DFT (PBE) run on PO2 in R3m finished: volume of the unit cell (hexagonal axes, Z = 18) = 1021 Å³, volume per atom = 18.91 Å³
DFT (PBE) run on Rb3YH6 in P21/c finished: volume of the unit cell = 458.6 Å³, number of formula units Z = 2
SCAN+rVV10 run on Pb5HgS4Se2 in P-6m2 finished: volume of the unit cell (Z = 1) = 381.9 Å³, volume per atom = 31.83 Å³
DFT (PBEsol) run on MnAu6Li in C2/m finished: volume of the unit cell = 257.4 Å³, number of atoms in the cell = 16, volume per atom = 16.08 Å³
WC run on lanthanum niobate in P2/c finished: volume of the unit cell = 163.4 Å³, number of atoms in the cell = 12
SevenNet-l3i5 (machine-learned potential) run on MgCrTeO6 in P312 finished: volume of the unit cell (Z = 1) = 102.3 Å³
DFT (PBEsol) run on Ge3SnO8 in C2/m finished: volume of the unit cell = 242.1 Å³, number of formula units Z = 2
MACE-MPA-0 (machine-learned potential) run on Hf3ZrAl2 in P-3m1 finished: volume of the unit cell = 119.6 Å³, number of formula units Z = 1, volume per atom = 19.93 Å³
r2SCAN meta-GGA run on Li2CdTi3O8 in R-3m finished: volume of the unit cell (hexagonal axes, 42 atoms) = 493.1 Å³
r2SCAN meta-GGA run on TiPt6Ga in P4/mmm finished: volume of the unit cell = 119.9 Å³, number of atoms in the cell = 8
r2SCAN meta-GGA run on Ga2Ti4O9 in C2/c finished: volume of the unit cell = 751.2 Å³, number of atoms in the cell = 60
DFT (PBE) run on HfZrNbN3 in P3m1 finished: volume of the unit cell = 69.29 Å³, number of formula units Z = 1